Calculated properties

r²SCAN+DMFT at 600 K with a fixed double counting gives Fe2Rh (P-3m1) (double counting: fixed, bands: r2scan, kelvin: 600) a share of the density of states projected onto magnetic ions at the poorer gap edge in dynamical mean-field theory (0 if there is no gap or a wide band sets it) of 0.00 % and a mean persistent Fe moment (DMFT) of 2.44 μB.
PBEsol+DMFT at 600 K with a fixed double counting predicts that Cr3GaS6 (I41/amd) (double counting: fixed, bands: pbesol, kelvin: 600) has a share of the density of states projected onto magnetic ions at the poorer gap edge in dynamical mean-field theory (0 if there is no gap or a wide band sets it) of 55 %.
PBEsol+DMFT at 600 K gives Cr2PdO6 (P42/mnm) (double counting: following, bands: pbesol, kelvin: 600) a share of the density of states projected onto magnetic ions at the poorer gap edge in dynamical mean-field theory (0 if there is no gap or a wide band sets it) of 0.00 %.
r²SCAN+DMFT at 600 K with a fixed double counting predicts that Co21Zr2B6 (Fm-3m) (double counting: fixed, kelvin: 600) has a share of the density of states projected onto magnetic ions at the poorer gap edge in dynamical mean-field theory (0 if there is no gap or a wide band sets it) of 0.00 %.